First-principles data

PBEsol run on In5GaAs2Sb4 (space group Cm) finished: volume of the unit cell (24 atoms) = 753.5 Å³, volume per atom = 31.40 Å³
HSE06 run on VW2C2N (space group Amm2) finished: volume of the unit cell (12 atoms) = 116.1 Å³, volume per atom = 9.678 Å³
SevenNet-l3i5 (machine-learned potential) run on Rb2TeCl6 (space group I4/m) finished: volume of the unit cell (18 atoms) = 594.6 Å³
r²SCAN+rVV10 run on KZnP (space group P6_3/mmc) finished: volume of the unit cell (Z = 2) = 142.4 Å³
GFN1-xTB (tight binding) run on Ga5P2As2Sb (space group Cm) finished: volume of the unit cell (20 atoms) = 483.9 Å³
MS-PBEl run on Nb3Ru (space group Immm) finished: volume of the unit cell (Z = 2) = 133.3 Å³, volume per atom = 16.66 Å³
r²SCAN run on Sc2Ni6Ga5 (space group Pm-3) finished: volume of the unit cell (Z = 3) = 520.6 Å³, volume per atom = 13.35 Å³
GFN1-xTB (tight binding) run on zinc-blende SiGe (space group F-43m) finished: volume of the unit cell = 185.2 Å³, number of formula units Z = 4
PBE run on Sn5ZnP2BiAs (space group Amm2) finished: volume of the unit cell (Z = 2) = 571.4 Å³
HISS run on Hf2WAl2Ga (space group C2/m) finished: volume of the unit cell (Z = 2) = 206.3 Å³
r²SCAN+rVV10 run on ZrP2 (space group Pnma) finished: volume of the unit cell (12 atoms) = 200.6 Å³
r²SCAN+D3(BJ) run on beta-GaSe finished: volume of the unit cell (Z = 4) = 195.9 Å³
r²SCAN run on Ca2CuSi2 (space group Cmcm) finished: volume of the unit cell (Z = 4) = 434.6 Å³
vdW-DF2 run on MgO (space group Fm-3m) finished: volume of the unit cell = 78.64 Å³, number of atoms in the cell = 8
r²SCAN run on W3MoFe8 (space group P3m1) finished: volume of the unit cell = 155.2 Å³, number of atoms in the cell = 12
r²SCAN run on MgCrMn2B4 (space group Pmmm) finished: volume of the unit cell (8 atoms) = 71.61 Å³, volume per atom = 8.951 Å³
LDA run on beta-Mg2Si finished: volume of the unit cell (Z = 4) = 246.3 Å³
PBEsol run on Ni4O5 (space group Cmcm) finished: volume of the unit cell (Z = 4) = 308.9 Å³
PET-MAD-S 1.6 (machine-learned potential) run on Ca2Si3B (space group R32) finished: volume of the unit cell (hexagonal axes) = 658.9 Å³, number of formula units Z = 6
HSE06 run on MgBe2S3 (space group Cmc21) finished: volume of the unit cell = 400.6 Å³, number of atoms in the cell = 24
PBE run on Ir3Ge4Si3 (space group Im-3m) finished: volume of the unit cell = 646.8 Å³, number of formula units Z = 4
PBEsol run on Pb2HfTiO6 (space group P4mm) finished: volume of the unit cell = 132.8 Å³, number of formula units Z = 1
r²SCAN run on Sc2Ti2ON2 (space group R-3m) finished: volume of the unit cell (hexagonal axes) = 245.5 Å³, number of formula units Z = 3
r²SCAN run on Zr3Mn (space group P4/mmm) finished: volume of the unit cell = 85.00 Å³, number of atoms in the cell = 4, volume per atom = 21.25 Å³